Simulation summary

crystal	symmetry	case	expt.	functional	remark	result
amorphous Sb0.3P0.08Te0.62	-	-	-	r2SCAN+rVV10	a learned potential made the glass	vibrational entropy at 300 K 5.91 k_B per atom; zero point energy EZP 18.9 meV atom⁻¹
Ru3PdAl4	Im-3m	-	-	PET-OMAD-S (machine-learned potential)	-	average linear CTE at 300 K 8.723 ×10⁻⁶ K⁻¹; overall Grueneisen parameter (T = 300 K) 1.838; Cp(300 K) 180.00 J/(mol K); S(298.15 K) 198.40 J/(mol K)
tetragonal Ir3MgLa2As4	P-4m2, No. 115	-	-	r2SCAN meta-GGA	-	E above hull 76 meV atom⁻¹; E_coh per atom 5.17 eV atom⁻¹; DOS(EF) 0.34 per eV per atom; Sommerfeld constant without mass enhancement 8.0 mJ/(mol K²); ρ 10.07 g/cc; formation enthalpy with spin-orbit coupling -0.919 eV atom⁻¹
orthorhombic silicon disulfide (SiS2)	-	-	heat capacity = 77.5 J/(mol K) (298 K)	r2SCAN+rVV10	-	heat capacity at 50 K and constant volume 15.9 J/(mol K); heat capacity at 100 K and constant volume 30.6 J/(mol K); heat capacity at 200 K and constant volume 50.1 J/(mol K); heat capacity at 298 K and constant volume 60.3 J/(mol K); heat capacity at 600 K and constant volume 70.5 J/(mol K); heat capacity at 1000 K and constant volume 73.2 J/(mol K)
amorphous SiYBOxNy (Si:Y:B = 55:40:5, O:N = 57:43)	-	-	-	r2SCAN+rVV10	a learned potential made the glass	vibrational entropy at 300 K 1.88 k_B per atom; zero point energy EZP 90.8 meV atom⁻¹
monoclinic CePb2K3Se6	C2/m, No. 12	-	-	r2SCAN+rVV10	-	E above hull 29 meV atom⁻¹; E_coh per atom 3.72 eV atom⁻¹; DOS(EF) 0.57 per eV per atom; Sommerfeld constant without mass enhancement 16.0 mJ/(mol K²); ρ 5.22 g/cc; formation enthalpy with spin-orbit coupling -1.226 eV atom⁻¹
amorphous Si0.5B0.41Zr0.09O1.795	-	-	-	r2SCAN+rVV10	a learned potential made the glass	vibrational entropy at 300 K 1.77 k_B per atom; zero point energy EZP 111 meV atom⁻¹
cubic Ta3Ti	Fm-3m, No. 225	-	-	r2SCAN meta-GGA	-	E above hull 62 meV atom⁻¹; E_coh per atom 7.08 eV atom⁻¹; DOS(EF) 1.37 per eV per atom; Sommerfeld constant without mass enhancement 12.92 mJ/(mol K²); ρ 13.73 g/cc; formation enthalpy with spin-orbit coupling 0.049 eV atom⁻¹
orthorhombic Ni3Rh2	Immm, No. 71	-	-	PBEsol+DMFT	-	Sommerfeld parameter γ 36.825 mJ/(mol K²)
cubic Rh12La4B3As	Im-3m, No. 229	-	-	r2SCAN meta-GGA	-	E above hull 51 meV atom⁻¹; E_coh per atom 5.82 eV atom⁻¹; DOS(EF) 0.61 per eV per atom; Sommerfeld constant without mass enhancement 28.8 mJ/(mol K²); ρ 9.60 g/cc
hexagonal dicobalt boride (Co2B)	P63/mmc, No. 194	constrained to the Pt2B lattice	unstrained Co2B (I4/mcm): Sommerfeld coefficient = 13.401 mJ/(mol K²)	PBEsol+DMFT	-	Sommerfeld parameter γ 58.71 mJ/(mol K²)
rhombohedral SrCo2As2O8	R-3, No. 148	-	-	r2SCAN+U	-	heat capacity at 50 K and constant volume 48 J/(mol K); heat capacity at 100 K and constant volume 113 J/(mol K); heat capacity at 200 K and constant volume 198 J/(mol K); heat capacity at 298 K and constant volume 244 J/(mol K); heat capacity at 600 K and constant volume 298 J/(mol K); heat capacity at 1000 K and constant volume 313 J/(mol K)
rhombohedral CdMgSTe	R3m, No. 160	-	-	PET-OMAD-S (machine-learned potential)	-	lowest Γ-point phonon frequency excluding acoustic modes (imaginary reported as negative) 46.83 1/cm; average linear CTE at 300 K 7.564 ×10⁻⁶ K⁻¹; overall Grueneisen parameter (T = 300 K) 0.729; Cp(300 K) 94.44 J/(mol K); S(298.15 K) 149.84 J/(mol K)
AlB2-type calcium diboride (CaB2)	-	-	-	r2SCAN, harmonic, at constant volume	-	harmonic heat capacity CV at 298 K (r2SCAN) 54.3 J/(mol K)
orthorhombic magnesium manganite (MgMn2O4)	Imma, No. 74	-	-	r2SCAN+U	-	lattice vibrational entropy at 50 K 3.5 J/(mol K); lattice vibrational entropy at 100 K 18.2 J/(mol K); lattice vibrational entropy at 200 K 63.7 J/(mol K); lattice vibrational entropy at 298 K 108.5 J/(mol K); lattice vibrational entropy at 600 K 212.1 J/(mol K); lattice vibrational entropy at 1000 K 296.8 J/(mol K)
tetragonal Ir3Mo2Mg	P4/mmm, No. 123	-	-	r2SCAN meta-GGA	-	E above hull 19 meV atom⁻¹; E_coh per atom 6.07 eV atom⁻¹; DOS(EF) 0.59 per eV per atom; Sommerfeld constant without mass enhancement 8.34 mJ/(mol K²); ρ 14.78 g/cc; formation enthalpy with spin-orbit coupling -0.336 eV atom⁻¹
V2FeNi9	P4/mmm	-	-	r2SCAN meta-GGA	-	E above hull 44 meV atom⁻¹; E_coh per atom 4.80 eV atom⁻¹; DOS(EF) 0.69 per eV per atom; Sommerfeld constant without mass enhancement 19.6 mJ/(mol K²); ρ 8.72 g/cc
Ca2Co4B4ON	Cmmm	-2.4% uniaxial strain along [100]	-	PBEsol+DMFT	-	Sommerfeld parameter γ 19.25 mJ/(mol K²)
tetragonal Ir4Zr3Li	I4/mmm, No. 139	-	-	r2SCAN meta-GGA	-	E above hull 31 meV atom⁻¹; E_coh per atom 6.70 eV atom⁻¹; DOS(EF) 0.34 per eV per atom; Sommerfeld constant without mass enhancement 6.32 mJ/(mol K²); ρ 13.09 g/cc; formation enthalpy with spin-orbit coupling -0.792 eV atom⁻¹
WPtRu	P4/nmm	-	-	PBEsol+DMFT	-	Sommerfeld parameter γ 4.563 mJ/(mol K²)
YbCmTe3	Cmcm	-	-	r2SCAN+rVV10	-	E above hull 73 meV atom⁻¹; E_coh per atom 4.27 eV atom⁻¹; DOS(EF) 0.87 per eV per atom; Sommerfeld constant without mass enhancement 2.48 ×10⁻⁴ k_B/K per atom; ρ 8.35 g/cc; M_tot 6.33 μB per formula unit
tetragonal Al3GaPt4Y2	P-4m2, No. 115	-	-	r2SCAN meta-GGA	-	E above hull 29 meV atom⁻¹; E_coh per atom 5.63 eV atom⁻¹; DOS(EF) 0.50 per eV per atom; Sommerfeld constant without mass enhancement 11.8 mJ/(mol K²); ρ 10.13 g/cc; formation enthalpy with spin-orbit coupling -1.158 eV atom⁻¹
tetragonal FeSc2Y	P4/mmm, No. 123	-	-	r2SCAN meta-GGA	-	E above hull 152 meV atom⁻¹; E_coh per atom 4.12 eV atom⁻¹; DOS(EF) 1.23 per eV per atom; Sommerfeld constant without mass enhancement 11.64 mJ/(mol K²); ρ 4.29 g/cc
amorphous Nb0.39La0.37Ti0.24O2.01	-	-	-	r2SCAN+rVV10	a learned potential made the glass	vibrational entropy at 300 K 2.54 k_B per atom; zero point energy EZP 66.1 meV atom⁻¹
rhombohedral Mg3YRb2F12	R-3m, No. 166	-	-	r2SCAN meta-GGA	-	E above hull 98 meV atom⁻¹; E_coh per atom 4.70 eV atom⁻¹; DOS(EF) 0.51 per eV per atom; Sommerfeld constant without mass enhancement 21.8 mJ/(mol K²); ρ 3.20 g/cc
Fe5CoNi2	I4/mmm	-	-	PBEsol+DMFT	-	Sommerfeld parameter γ 163.20 mJ/(mol K²)
trigonal InZrHfC	P-3m1, No. 164	-	-	r2SCAN meta-GGA	-	E above hull 2 meV atom⁻¹; E_coh per atom 6.34 eV atom⁻¹; DOS(EF) 0.24 per eV per atom; Sommerfeld constant without mass enhancement 2.32 mJ/(mol K²); ρ 9.15 g/cc; formation enthalpy with spin-orbit coupling -0.827 eV atom⁻¹
orthorhombic nickel selenate (NiSeO4)	Cmcm, No. 63	-	-	r2SCAN+U	-	heat capacity at 50 K and constant volume 13.8 J/(mol K); heat capacity at 100 K and constant volume 43.8 J/(mol K); heat capacity at 200 K and constant volume 85.8 J/(mol K); heat capacity at 298 K and constant volume 108.0 J/(mol K); heat capacity at 600 K and constant volume 135.0 J/(mol K); heat capacity at 1000 K and constant volume 144.0 J/(mol K)
tetragonal Zn4PtNi3	P4/mmm, No. 123	-	-	r2SCAN, harmonic	-	r²SCAN-calculated S_vib at 298 K 260.8 J/(mol K)
tetragonal TaTi2Sb	P4/mmm, No. 123	-	-	PET-OMAD-S (machine-learned potential)	-	lowest Γ-point phonon frequency excluding acoustic modes (imaginary reported as negative) 122.8 1/cm; average linear CTE at 300 K 9.914 ×10⁻⁶ K⁻¹; α⊥c(300 K) 7.729 ×10⁻⁶ K⁻¹; αc at 300 K 14.28 ×10⁻⁶ K⁻¹; overall Grueneisen parameter (T = 300 K) 1.732; Cp(300 K) 95.60 J/(mol K)
orthorhombic Ni13Yb4C4	Cmmm, No. 65	-	-	r2SCAN meta-GGA	-	E_coh per atom 4.96 eV atom⁻¹; DOS(EF) 1.24 per eV per atom; Sommerfeld constant without mass enhancement 61.5 mJ/(mol K²); ρ 9.47 g/cc; formation enthalpy with spin-orbit coupling -0.263 eV atom⁻¹
tetragonal Au4Ag3Cu	I4/mmm, No. 139	-	-	r2SCAN meta-GGA	-	E above hull 23 meV atom⁻¹; E_coh per atom 3.33 eV atom⁻¹; DOS(EF) 0.26 per eV per atom; Sommerfeld constant without mass enhancement 4.88 mJ/(mol K²); ρ 14.61 g/cc; formation enthalpy with spin-orbit coupling -0.055 eV atom⁻¹